DFT results

RbBaVS4 (space group P21/m)
functional: r2SCAN+rVV10
mean Bader charge (Rb): 0.84 e
mean Bader charge (Ba): 1.49 e
mean Bader charge (V): 1.60 e
mean Bader charge (S): -0.98 e

Cs$_2$Rb$_3$ReO$_6$ (space group #12)
functional: r2SCAN meta-GGA
energy above hull: 0.0 meV/atom
cohesive energy: 4.12 eV/atom
density: 5.59 g/cm³
formation energy with spin-orbit coupling: -1.768 eV/atom

Mg$_3$ZnO$_4$(100) surface (space group #221), MgZnO$_2$-terminated, with Mg$_2$O$_2$ beneath and, on the other side, Mg$_2$O$_2$-terminated, with MgZnO$_2$ beneath
functional: r2SCAN meta-GGA
mean surface energy: 1.02 J/m²
filled surface states above valence top: 0.19 eV
empty surface states below conduction bottom: 0.59 eV
mean tensile surface stress averaged over directions: 3.7 N/m

Ra$_2$GdCu$_2$CoO$_7$ (space group #47)
functional: r2SCAN+U
mean electron effective mass: 0.76 m_e

HfTiVSe$_6$ (space group #8), -1.5% uniaxial strain along [010]
functional: rev-vdW-DF2
net magnetic moment: 0.12 μB/atom

BaIrO$_3$ (barium iridium trioxide) (space group #186)
functional: r2SCAN meta-GGA
mean Bader charge (Ba): 1.65 e
mean Bader charge (Ir): 1.57 e
mean Bader charge (O): -1.07 e

YPdZn (space group C2/m)
functional: r2SCAN meta-GGA
unscreened plasma energy of free electrons: 4.49 eV
least unscreened plasma energy over polarisations: 3.44 eV
lowest plasmon: 12.42 eV
plasmonic quality −ε1/ε2 at 633 nm: 0.88
sunlight absorbed by an opaque piece: 35 %
daylight through a 10 nm film: 38 %

La$_2$Mg$_3$Cu$_2$ (space group #12)
functional: r2SCAN meta-GGA
permittivity at 633 nm (ε1): -9.1
permittivity at 633 nm (ε2): 21

Zr$_3$Pt$_4$P$_4$ (space group #121)
functional: DFT (PBEsol)
elastic Debye temperature: 258.0 K

CaMnO2 (space group P21/m)
functional: r2SCAN+U
electrons per atom (filled shells, Mn 3d): 5.2
band centre from the valence band top (filled shells, Mn 3d): -2.65 eV
electrons per atom (filled shells, O 2p): 5.3
band centre from the valence band top (filled shells, O 2p): -3.01 eV

BaLaON (space group Pca21), at 600 K
functional: r2SCAN meta-GGA
median speed (heat carriers along the worst direction): 1.5 km/s
median lifetime (heat carriers along the worst direction): 7.2 ps

Na3O(OH) (space group Ima2)
functional: r2SCAN meta-GGA
energy above hull: 60 meV/atom
cohesive energy: 3.21 eV/atom
density: 2.04 g/cm³

KSnAs (space group P63mc)
functional: r2SCAN+rVV10
electron mass (in the ab plane): 0.11 m_e
electron mass (along c): 0.17 m_e

BSeS (space group #2)
functional: r2SCAN+rVV10 shifted to the HSE06 gap
onset of direct absorption at 1 per μm: 2.95 eV
calculated onset above band gap: 0.29 eV
onset of direct absorption at 10 per μm: 3.07 eV
direct absorption at 589 nm: 0.00 per μm
efficiency of an ideal solar cell 0.5 μm thick by direct absorption: 4.9 %

Li$_3$Co$_3$FeO$_8$ (space group #12)
functional: r2SCAN+U shifted to the HSE06 gap
refractive index at 589 nm (perpendicular to the ab plane): 2.22
refractive index at 589 nm (at 3° from a): 2.58
refractive index at 589 nm (at 3° from b): 2.63

ZrPdSi (space group #186)
functional: r2SCAN meta-GGA
bulk modulus: 155 GPa